DFT results

GFN1-xTB (tight binding) run on SnGe [F-43m] finished: cell volume V = 226.2 Å³, number of formula units Z = 4
DFT (r2SCAN) run on NaCaTiTaO6 [P-1] finished: cell volume V = 228.4 Å³, number of formula units Z = 2
DFT-PBE run on Ge4SeS3 [Pm-3m] finished: cell volume V = 166.1 Å³, number of atoms in the cell = 8, volume per atom = 20.77 Å³
MACE-MPA-0 (machine-learned potential) run on lithium gallium oxide [Pna2_1] finished: cell volume V = 180.3 Å³, number of formula units Z = 4, volume per atom = 11.27 Å³
DFT (r2SCAN) run on Ni2FeGa [P4/mmm] finished: cell volume V (4 atoms) = 46.64 Å³
hybrid DFT (HSE06) run on AgZn2GaTe4 [Pm] finished: cell volume V (Z = 1) = 242.3 Å³, volume per atom = 30.29 Å³
DFT-PBEsol run on PtAlGe [Pnma] finished: cell volume V (12 atoms) = 207.2 Å³, volume per atom = 17.27 Å³
HISS run on Nb5W3 [R32] finished: cell volume V (hexagonal axes) = 417.8 Å³, number of atoms in the cell = 24
RPBE run on TiSi2O6 [C2] finished: cell volume V (Z = 2) = 274.7 Å³
SevenNet-0 (machine-learned potential) run on TaWCN [Pmm2] finished: cell volume V = 44.19 Å³, number of atoms in the cell = 4
r²SCAN+rVV10 run on Na2PuBr5 [Cmcm] finished: cell volume V = 1122 Å³, number of formula units Z = 4
PET-MAD-S 1.6+D3(BJ) (machine-learned potential) run on Zr4N4AtI3 [Fmm2] finished: cell volume V = 1171 Å³, number of atoms in the cell = 48